Simulation summary

| Compound | Symmetry | Case | observed | Functional | Remark | Result |
|---|---|---|---|---|---|---|
| AsP5 | - | neutral P-on-As antisite in a sheet, 30-atom cell | - | HSE06 | doubtful | ionization potential 5.59 eV |
| CsH | Cmcm | - | CsH (6-coordinated): bulk modulus 8 GPa | r²SCAN+rVV10 | - | gap slope with pressure -84.7 meV/GPa; calculated gap slope with log volume 1.00 eV; calculated least direct gap slope with log volume -0.46 eV; hydrostatic bulk modulus 11.9 GPa |
| ZrTi3N3 | R3m | - | - | r2SCAN | - | magnetic moment 0.00 μB/atom |
| Fr3NaBr4 | Cmmm | - | - | r²SCAN+rVV10 | - | electron density of states mass 0.35 m_e; effective density of conduction states at 300 K 5.3e+18 per cm³; distance to the next conduction band 1.10 eV; hole mass 1.8 m_e; hole density of states mass 7.5 m_e; effective density of valence states at 300 K 5.2e+20 per cm³ |